First-principles data

a-(Al2O3)0.462(ZrO2)0.485(Nb2O5)0.053 by r2SCAN+rVV10 (remark: a learned potential made the glass) -> glass-limit thermal conductivity at 300 K from Cahill's formula 1.2 W/(m K), high-T Cahill-Watson-Pohl minimum thermal conductivity 1.5 W/(m K), longitudinal sound speed c_L 6.71 km/s, transverse acoustic velocity 3.55 km/s